Calculations on rutile HfO2 with SevenNet-0 (machine-learned potential) yield a unit cell volume of 76.31 Å³ and a number of formula units Z of 2. With DFT (r2SCAN), we obtain for Cd2Au2Sr (I4/mmm) a volume of the unit cell (10 atoms) of 243.1 Å³. With hybrid DFT (HSE06), we obtain for W2Cr3Sc (Cm) a unit-cell volume (12 atoms) of 170.5 Å³. Calculations on Ag2Au (I4/mmm) with DFT (PBE) yield a unit-cell volume (Z = 2) of 107.1 Å³. With r2SCAN+rVV10, we obtain for Ag2MgSiSe4 (I-42m) a conventional cell volume of 397.0 Å³, a number of atoms in the cell of 16 and a volume per atom of 24.81 Å³. Calculations on Cu5Ir (R32) with PET-MAD-S 1.6 (machine-learned potential) yield a conventional cell volume (hexagonal axes, Z = 3) of 217.0 Å³ and a volume per atom of 12.05 Å³. Calculations on CaS3 (Aea2) with r2SCAN+D3(BJ) yield a unit cell volume (16 atoms) of 348.8 Å³. Calculations on Cu2Sr2O3 (C2/m) with DFT (PBEsol) yield a cell volume of 250.7 Å³, a number of formula units Z of 2 and a volume per atom of 17.91 Å³. With DFT (r2SCAN), we obtain for Ti2ON (P4/mmm) a unit cell volume of 38.40 Å³, a number of formula units Z of 1 and a volume per atom of 9.600 Å³. Calculations on Co2Fe (P-3m1) with PET-OMat-S (machine-learned potential) yield a unit cell volume of 33.48 Å³ and a number of atoms in the cell of 3. Calculations on BiNbZr6 (Amm2) with vdW-DF3-opt2 yield a cell volume (Z = 2) of 352.6 Å³ and a volume per atom of 22.04 Å³. Calculations on InAl3Ag4Se8 (C2) with DFT (PBEsol) yield a unit cell volume (32 atoms) of 795.0 Å³. With DFT (r2SCAN), we obtain for MoMnN2 (Pbcm) a cell volume of 160.6 Å³ and a number of atoms in the cell of 16. Calculations on SnOs4Sc3 (Im-3m) with SCAN yield a unit cell volume of 259.0 Å³, a number of atoms in the cell of 16 and a volume per atom of 16.19 Å³. With HSEsol, we obtain for W3N (P6322) a volume of the unit cell (Z = 2) of 102.9 Å³. With DFT (r2SCAN), we obtain for LaSi2TaO8 (I-4m2) a unit cell volume (24 atoms) of 283.2 Å³. Calculations on Ag2MnMgCs2S4 (C222) with SevenNet-0+D3(BJ) (machine-learned potential) yield a cell volume of 518.2 Å³, a number of formula units Z of 2 and a volume per atom of 25.91 Å³. With AM05, we obtain for AlInP2 (P-4m2) a unit cell volume of 185.4 Å³ and a number of formula units Z of 2. With DFT (r2SCAN), we obtain for Sr2SbF (Cmce) a cell volume V of 969.0 Å³ and a number of formula units Z of 8. Calculations on Al3Ga2Ca3 (P63/mmc) with DFT (r2SCAN) yield a conventional cell volume of 361.8 Å³ and a number of atoms in the cell of 16. With MACE-MPA-0 (machine-learned potential), we obtain for Ga5FeRu4 (P4/mmm) a unit cell volume of 138.7 Å³, a number of formula units Z of 1 and a volume per atom of 13.87 Å³. Calculations on In4P2AsSb (C2) with DFT (PBE) yield a unit cell volume of 946.0 Å³ and a number of atoms in the cell of 32. Calculations on Ca3Y2Sb4 (P-1) with DFT (r2SCAN) yield a unit cell volume of 541.3 Å³ and a number of atoms in the cell of 18. Calculations on MnTiO3 (R3c) with PET-OMat-S (machine-learned potential) yield a cell volume V (hexagonal axes) of 334.2 Å³ and a number of atoms in the cell of 30.